RbNaMgCdBi2 in Pmm2 was studied in PET-MAD-S 1.6 (machine-learned potential), where its volume of the conventional unit cell equals 201.8 Å³ and its number of formula units Z equals 1.